First-principles data

vdW-DF-C09 run on TiO2-II finished: unit cell volume = 122.0 Å³, number of atoms in the cell = 12